LaMg2ZnP3 (lanthanum magnesium zinc phosphide) in No. 194 / AMSET without the carriers' screening of phonons (r²SCAN's bands fitted to HSE06's, with spin-orbit coupling) / AMSET hole drift mobility at T = 600 K 12 cm² V⁻¹ s⁻¹ / peak thermoelectric power factor (PF) for holes calculated with AMSET at 600 K 8.2 μW/(cm K²) / Seebeck coefficient calculated with AMSET at 600 K and a hole concentration of 10¹⁹ cm⁻³ 396 uV/K / ZT_max (p-type, T = 600 K, κ_ph assumed) 0.38 / μ_h (AMSET, 600 K, second-best axis) 17 cm² V⁻¹ s⁻¹ / polar optical phonon scattering rate of holes in the pure crystal at 600 K 207.9 per ps
MgNb4O10 (magnesium niobium oxide) in No. 1 / AMSET without the carriers' screening of phonons (r²SCAN's bands fitted to HSE06's, with spin-orbit coupling) / AMSET hole drift mobility at T = 600 K 1 cm² V⁻¹ s⁻¹ / peak thermoelectric power factor (PF) for holes calculated with AMSET at 600 K 3.0 μW/(cm K²) / Seebeck coefficient calculated with AMSET at 600 K and a hole concentration of 10¹⁹ cm⁻³ 520 uV/K / ZT_max (p-type, T = 600 K, κ_ph assumed) 0.17 / μ_h (AMSET, 600 K, second-best axis) 1 cm² V⁻¹ s⁻¹ / polar optical phonon scattering rate of holes in the pure crystal at 600 K 323.7 per ps
MgTe9 (magnesium telluride) in No. 5, temperature: 600, bands: hse06, carriers: holes, doping: 19 / AMSET without the carriers' screening of phonons (r²SCAN's bands fitted to HSE06's, with spin-orbit coupling) / AMSET hole drift mobility at T = 600 K 34 cm² V⁻¹ s⁻¹ / μ_h (AMSET, 600 K, second-best axis) 42 cm² V⁻¹ s⁻¹ / fraction of hole scattering due to polar phonons in the pure crystal at 600 K 88 % / polar optical phonon scattering rate of holes in the pure crystal at 600 K 55.3 per ps / hole drift mobility μ computed using AMSET at a carrier density of 10¹⁹ cm⁻³ and 600 K 31 cm² V⁻¹ s⁻¹ / hole conductivity σ_p from AMSET (10¹⁹ holes/cm³, 600 K) 49 S/cm